First-principles data

We ran r²SCAN on CmCr2B6 in Immm and found that its formation energy per atom is -0.52 eV/atom. When Cu4F8Na in C2/m is calculated with r²SCAN+U, the formation energy per atom is -1.88 eV/atom. We ran r²SCAN+rVV10 on CsInGeCl6 in P312 and found that its formation energy per atom is -1.48 eV/atom. When As2K6Pd in R-3m is calculated with r²SCAN+rVV10, the formation energy per atom is -0.41 eV/atom.